compound & space group & functional & remark & result \\
\hline
monoclinic Ba3Sn2As4 & P21/c, no. 14 & r²SCAN+rVV10 & - & calculated least direct gap 1.07 eV; calculated band gap with spin-orbit coupling 0.95 eV \\
Y3RhIn2Al3 & P-62m & r2SCAN meta-GGA & - & elastic constant (C11) 142 GPa; elastic constant (C12) 44.8 GPa; elastic constant (C13) 56.8 GPa; elastic constant (C33) 155 GPa; elastic constant (C44) 76.3 GPa \\
cubic HfWCu4 & F-43m, no. 216 & PET-OMat-S (machine-learned potential) & without LO-TO splitting & highest zone-center phonon frequency 333 cm-1 \\
Hf2Pd9Ga & P4/mmm & r2SCAN meta-GGA & - & plasma frequency 2.96 eV; rms Fermi velocity 5.18 ×10⁵ m/s; resistivity times mean free path 31.2 ×10⁻¹⁶ Ω m²; lowest plasma frequency 2.64 eV; highest plasma frequency 3.11 eV; resistivity times mean free path along best axis 28.3 ×10⁻¹⁶ Ω m² \\
trigonal CsAg3SeS & P3m1, no. 156 & r²SCAN+rVV10 & - & shear modulus 8.6 GPa; Young's modulus 21.6 GPa; Poisson ratio 0.25; density 5.21 g/cm³; hydrostatic bulk modulus 10.3 GPa; universal anisotropy index 7.0 \\
orthorhombic Ba2SnGeSe5 & Cmc21, no. 36 & r²SCAN+rVV10 & - & volume 30 Å³/atom \\
orthorhombic ZrTa2Si & Cmcm, no. 63 & r2SCAN meta-GGA & - & volume 18 Å³/atom \\
hexagonal EuZnSi & P63/mmc, no. 194 & r2SCAN meta-GGA & - & reflectance (450 nm) 36 %; reflectance (550 nm) 42 %; reflectance (633 nm) 45 %; reflectance (650 nm) 46 % \\